Simulation summary

Compound & Space group & System & Method & Remark & Result \\
\hline
film of hexagonal ZnS(10$\bar{1}$0) on tetragonal Bi$_2$O$_2$Se(101) & - & - & r2SCAN+rVV10 with HSE06 band edges & - & valence-band offset (film minus the substrate) -1.00 eV \\
Ge(111) contacted by Li & - & - & DFT-r2SCAN & - & interfacial energy -1.50 J/m^2 \\
As2 Ba2 Mn3 O2 & I$\bar{4}$m2, No. 119 & - & DFT-r2SCAN & - & cell parameter a 4.207 Å; length of lattice vector c 19.96 Å; mass per unit volume 5.838 g cm⁻³; mean NN distance 2.453 Å \\
WCoNi$_6$ intermetallic & Fmmm, No. 69 & - & DFT-PBEsol & - & cell parameter a 4.979 Å; cell length b 7.077 Å; length of lattice vector c 9.910 Å; mass per unit volume 11.32 g cm⁻³; mean NN distance 2.457 Å \\
diamond(001) contacted by Li & - & - & r2SCAN with HSE06 band edges & this method failed its lab check & n-SBH 4.55 eV; p-SBH 0.75 eV \\
Cu$_5$Zn$_6$ intermetallic & Immm, No. 71 & - & DFT-r2SCAN & - & D(E$_F$) 0.29 per eV per atom \\
ordered Rb$_{0.5}$K$_{1.5}$CdH$_4$ & P$\bar{3}$m1 & - & r2SCAN + spin-orbit coupling & - & spin splitting of the valence band 0.00 meV; valence-band spin-splitting coefficient α 0.00 eV Å; SOC-induced conduction-band spin splitting 0.00 meV; conduction band spin splitting parameter α$_c$ 0.00 eV Å \\
rubidium lead iridium bromide RbPbIrBr$_6$ & P$\bar{3}$1c, No. 163 & - & r2SCAN+rVV10 & - & V$_{zz}$(Br) 36.6 ×10²¹ V/m²; asymmetry parameter η of the Br EFG tensor 0.52; abs(C$_Q$) for Br 273 MHz; highest-frequency Br NQR line 143 MHz \\
barium phosphide Ba$_5$P$_4$ & Cmce, No. 64 & (001) biaxial strain, ε = +3% & DFT-r2SCAN & - & calculated band gap 1.19 eV \\
Ba1 Bi1 Na3 Sb2 Sr2 & Amm2, No. 38 & - & r2SCAN+rVV10 & - & valence-band separation E$_{v1}$ − E$_{v2}$ 0.07 eV \\
B2 Ba1 O5 Zn1 & C2, No. 5 & - & DFT-r2SCAN & - & incompressibility 61 GPa \\
VRuP2 & Pmc21 & - & DFT-r2SCAN & - & V$_{zz}$(V) 2.97 ×10²¹ V/m²; asymmetry parameter η of the V EFG tensor 0.87; abs(C$_Q$) for V 3.73 MHz; highest-frequency V NQR line 0.734 MHz; V$_{zz}$(Ru) 6.92 ×10²¹ V/m²; asymmetry parameter η of the Ru EFG tensor 0.63 \\
aluminum gallium nitride AlGa$_2$N$_3$ & Cmc2$_1$, No. 36 & (100)-oriented surface, 4.7 Å slab & DFT-PBEsol & - & surface electron affinity 4.08 eV \\
LiCaGaF6 & P-31c & - & DFT-r2SCAN & - & one-dimensional rms displacement of Li atoms at 0 K 0.086 Å; one-dimensional rms displacement of Ca atoms at 0 K 0.049 Å; one-dimensional rms displacement of Ga atoms at 0 K 0.039 Å; one-dimensional rms displacement of F atoms at 0 K 0.064 Å \\
titanium vanadium oxide TiV$_2$O$_3$ & P$\bar{3}$m1, No. 164 & - & DFT-r2SCAN & - & total magnetic moment per atom 0.00 μ_B/atom \\
Al(001) deposited on WO$_3$(001) & - & - & r2SCAN+rVV10 with HSE06 band edges & - & n-SBH 0.03 eV \\